Simulation summary

compound  symmetry  method  result
BeCd4Se5  I-4  PBEsol  unit cell volume 505.8 Å³; number of atoms in the cell 20
W3O5  Pnma  HSE06  unit cell volume (Z = 8) 818.6 Å³